compound & space group & expt. & method & vibrational entropy at 50 K [J/(mol K)] & vibrational entropy at 100 K [J/(mol K)] & vibrational entropy at 200 K [J/(mol K)] & vibrational entropy at 298 K [J/(mol K)] & vibrational entropy at 600 K [J/(mol K)] & vibrational entropy at 1000 K [J/(mol K)] \\
\hline
MgZr(BO$_3$)$_2$ & R$\bar{3}$, #148 & - & r2SCAN & 4 & 25 & 82 & 136 & 266 & 380 \\
CrGa$_2$NiO$_6$ & C2/c & - & r²SCAN+U & 6 & 33 & 103 & 168 & 315 & 435 \\
BiCaSbO$_6$ & P-31c & - & r2SCAN & 13.5 & 45.9 & 116.1 & 177.3 & 311.4 & 421.2 \\
SnMnNi$_2$O$_6$ & R3 & - & r²SCAN+U & 5 & 29 & 98 & 164 & 312 & 433 \\
PdRb$_2$P$_2$ & Cmcm & - & r²SCAN+rVV10 & 38.0 & 88.0 & 157.0 & 202.0 & 286.0 & 349.5 \\
Ca$_2$Sr$_2$Sb$_2$O & I4/mmm & - & r²SCAN+rVV10 & 28.7 & 91.0 & 186.9 & 250.6 & 368.9 & 457.1 \\
BaH2 & Pnma & standard entropy 63 J/(mol K) (298 K) & r2SCAN & 9.9 & 23.4 & 42.0 & 57.9 & 96.9 & 131.4 \\
calcium hafnium sulfide (CaHfS3) & Pnma & - & r2SCAN & 15.0 & 49.5 & 111.0 & 155.0 & 238.5 & 301.0 \\
Ir2Al9 & P21/c & - & r2SCAN & 19 & 76 & 197 & 289 & 469 & 606 \\
double half-Heusler InNi$_2$Ti$_2$Sb & - & - & r2SCAN & 11.4 & 48.0 & 122.4 & 175.2 & 275.4 & 351.0 \\
SnZnY & P6$_3$/mmc & - & r2SCAN & 13.5 & 42.9 & 86.7 & 114.9 & 166.2 & 204.3 \\
spinel Cr$_2$CuTe$_4$ & - & - & r²SCAN+rVV10 & 33.6 & 98.0 & 196.7 & 261.8 & 380.8 & 469.0 \\
GaBF$_4$ & Pnma & - & r2SCAN & 39.6 & 82.8 & 139.2 & 180.0 & 265.8 & 336.6 \\
GaCu$_2$LaSr$_2$O$_7$ & Ima2 & - & r2SCAN & 22 & 83 & 209 & 309 & 515 & 675 \\
NaAg(CN)2 & C2/c & - & r2SCAN & 32.4 & 69.0 & 131.4 & 177.0 & 265.8 & 334.8 \\
MoTiCu$_6$Se$_8$ & P-42m & - & r2SCAN & 70 & 202 & 416 & 560 & 830 & 1032 \\